Calculated properties

Formula	Space group	Functional	Result
Heusler Ni2NbSn	-	HSE06+D3	heat of formation -0.39 eV atom⁻¹
cubic La3Ga5O12	Ia-3d	DFT-r2SCAN	static dielectric constant ε_0 13.5